- Hg3Mo8Se16 in P-3m1, No. 164: r²SCAN+rVV10 cell volume (27 atoms) 606.1 Å³, volume per atom 22.45 Å³
- ordered AgSe0.25S0.75 in Pm, No. 6: r²SCAN-L cell volume (8 atoms) 163.0 Å³
- NiSn2 in Fm-3m, No. 225: MACE-MPA-0 (machine-learned potential) cell volume 251.6 Å³, number of atoms in the cell 12
- CdZn2O3 in P3m1: MACE-MPA-0 (machine-learned potential) cell volume (6 atoms) 82.94 Å³
- Na2TiSe2S in Pmmn, No. 59: r²SCAN+rVV10 cell volume 267.2 Å³, number of atoms in the cell 12
- LiNa2SbSeS3 in Cm: r2SCAN meta-GGA cell volume 380.5 Å³, number of atoms in the cell 16
- LuScO3 in P3m1, No. 156: DFT-LDA cell volume (5 atoms) 56.03 Å³
- PrNi4B in P6/mmm, No. 191: r2SCAN meta-GGA cell volume 153.1 Å³, number of formula units Z 2
- CoAgCu in P2_1/m, No. 11: MACE-MPA-0 (machine-learned potential) cell volume (Z = 2) 83.70 Å³, volume per atom 13.95 Å³
- YbCl2 in Pbca: r²SCAN+D3 cell volume 582.7 Å³, number of formula units Z 8
- ScCu4Al8 in I4/mmm, No. 139: rev-vdW-DF2 cell volume (Z = 2) 390.1 Å³, volume per atom 15.01 Å³
- BaSO4 in Cmcm, No. 63: DFT (PBE) cell volume 420.5 Å³, number of formula units Z 4, volume per atom 17.52 Å³